DFT results

* Ni3AuBi8 (space group R-3): r²SCAN DOS at E_F 0.42 per eV per atom
* orthorhombic Zr₃Ga₄ (space group #63): r²SCAN DOS at E_F 0.49 per eV per atom
* orthorhombic ScZrPt₂ (space group #38): r²SCAN DOS at E_F 0.59 per eV per atom
* monoclinic Bi₂MgAlO₆ (space group #14): r²SCAN DOS at E_F 0.40 per eV per atom
* Cr2Rh5Ir (space group Amm2): r²SCAN DOS at E_F 0.97 per eV per atom
* triclinic FeRhSb₄ (space group #2): r²SCAN DOS at E_F 0.45 per eV per atom
* hexagonal Sc₃Pt₃Al₂ (space group #193): r²SCAN DOS at E_F 0.62 per eV per atom
* orthorhombic SrCoSn₂ (space group #63): r²SCAN DOS at E_F 0.46 per eV per atom
* La5Y4Mg (space group P4/mmm): r²SCAN DOS at E_F 0.93 per eV per atom
* Pd6SnTe2 (space group I4mm): r²SCAN DOS at E_F 0.40 per eV per atom
* tetragonal Sc₅Co₂Au (space group #140): r²SCAN DOS at E_F 0.63 per eV per atom
* tetragonal VFe₂ (space group #139): r²SCAN DOS at E_F 0.41 per eV per atom
* hexagonal Mg₃RhPd₂Ga₃ (space group #189): r²SCAN DOS at E_F 0.36 per eV per atom
* NdCuIn (space group P-62m): r²SCAN DOS at E_F 0.58 per eV per atom
* orthorhombic Pd₅Se (space group #65): r²SCAN DOS at E_F 0.75 per eV per atom
* rhombohedral NpHTeI (space group #160): r2SCAN+rVV10 DOS at E_F 0.43 per eV per atom